DFT results

| Formula | Space group | Theory | Result |
|---|---|---|---|
| HgZnCuBS4 | I-4 | HSEsol | unit cell volume 278.9 Å³; number of atoms in the cell 16; volume per atom 17.43 Å³ |
| TiNa2F6 | P-31m | MS-B86bl | unit cell volume 124.8 Å³; number of formula units Z 1 |